## monoclinic hafnium oxide, magnesium at the hafnium position next to niobium at the hafnium position (Mg_Hf–Nb_Hf)
r2SCAN results
relative energy of the most stable configuration found at 4.54 Å separation (q = -1, closest pair set to zero): 0.28 eV

## Si2N2O in Cmc21, B on Si's site next to F on O's site
r2SCAN results
relative energy of the most stable configuration found at 3.34 Å separation (q = 0, closest pair set to zero): 2.07 eV
relative energy of the most stable configuration found at 3.69 Å separation (q = 0, closest pair set to zero): 2.06 eV
relative energy of the most stable configuration found at 3.76 Å separation (q = 0, closest pair set to zero): 2.11 eV
relative energy of the most stable configuration found at 4.0 Å separation (q = 0, closest pair set to zero): 2.06 eV